Crystal	Symmetry	Case	Method	Remark	Result
AmKSiSe4	P2_1	-	r2SCAN+rVV10	-	electron mass (at 3° from [101]) 4.1 m_e; electron mass (at 18° from [10−1]) 8.0 m_e; electron mass (along b) 10 m_e
TaTi2YO8	C2/m	-	r²SCAN	has imaginary modes	most imaginary phonon frequency -83 cm-1; highest phonon frequency 856 cm-1
SnSr2Te4	Ama2	-	r2SCAN+rVV10 shifted to the HSE06 gap	-	calculated onset above band gap 0.70 eV; onset of direct absorption at 10 per μm 2.44 eV; direct absorption at 589 nm 0.45 per μm; efficiency of an ideal solar cell 0.5 μm thick by direct absorption 13.4 %
Li4Al3Cr3Sb2O16	Cm	-	HSE06, on the structure from r2SCAN+U	-	electronic permittivity 3.61
Zr4Co2Al5	P2/m	-	r²SCAN	-	states at the Fermi level per eV per atom of its element (Zr 4d) 0.57; states at the Fermi level per eV per atom of its element (Co 3d) 0.37; states at the Fermi level per eV per atom of its element (Al 3p) 0.28
Pnma Ir2Si(010) on F-43m ZnS(110)	-	-	r2SCAN+rVV10 with HSE06 band edges	this method failed a lab check: a barrier's change between two metals on one substrate	electron barrier 1.80 eV; hole barrier 1.60 eV
PdPtMgSi	Pmmm	-	GGA-PBEsol	-	bulk modulus 165 GPa
SnGaBaH	P3m1	at 300 kelvin	r²SCAN	-	cubic forces at classical thermal displacements percent of harmonic 21; four phonon percent of heat carrying phonons scattering 10; tunnelling percent of conductivity 1